Computed values

r2SCAN meta-GGA gives A15 SnZr₃ a rms displacement along one axis at 0 K (Zr) of 0.041 Å and a rms displacement along one axis at 0 K (Sn) of 0.037 Å.